DFT results

Al2BiP (aluminum bismuth phosphide) in I-42d | r2SCAN+rVV10 | convex hull distance ΔE_hull: 66 meV atom⁻¹ | cohesive energy: 3.69 eV/atom | ρ_calc: 4.81 g cm⁻³ | DFT+SOC formation energy: -0.278 eV/atom
C10H10Cl2CdN6O2 in P-1 | rVV10 (remark: doubtful) | CBM effective mass: 4.20 m0
Pt2CrTiO6 (platinum chromium titanium oxide) in Cmmm | r2SCAN+U (remark: the magnetic order is undecided) | net magnetic moment μ: 0.23 μB/atom
cubic ZrO2 in Fm-3m | r2SCAN+D3(BJ) | static relative permittivity: 37.8 [lab value: static permittivity = 27.2 (cubic)]